First-principles data

compound  space group  method  remark  result
SnSiO4  #82  AM05  doubtful  unit cell volume 219.0 Å³; number of formula units Z 2
SnCdAs2  #31  DFT (r2SCAN)  -  cell volume 229.4 Å³; number of atoms in the cell 8
Co5SiP2  #129  r2SCAN+rVV10  -  volume of the unit cell (Z = 10) 868.0 Å³
Cr2PdO6  #58  r2SCAN+U  -  unit-cell volume (18 atoms) 185.2 Å³; volume per atom 10.29 Å³
FeCrAs2  #26  MACE-MPA-0 (machine-learned potential)  -  unit cell volume 114.4 Å³; number of atoms in the cell 8; volume per atom 14.29 Å³
AsSe2  #12  r2SCAN+D3(BJ)  -  unit cell volume (12 atoms) 305.3 Å³
Nb2SrO6  #147  DFT (r2SCAN)  -  unit cell volume (9 atoms) 130.0 Å³
Ba3P14  #14  DFT (r2SCAN)  -  unit-cell volume 881.6 Å³; number of formula units Z 2